DFT results

r²SCAN+U run on Pt2TiO6 (space group Pbcn) finished: relative weight of four-phonon processes in the scattering of heat-conducting phonons at 300 K (r2SCAN+U Boltzmann transport) = 2.9 %, κ_lat/α_linear (300 K, r2SCAN+U) = 4.97 MW/m